| Compound | Symmetry | Functional | Remark | Relative energy vs. the P63/mmc polymorph [meV/atom] |
|---|---|---|---|---|
| RhAl3 | Pmmn, No. 59 | MS-B86bl | doubtful: it includes the strain energy of another functional's geometry | 59.59 |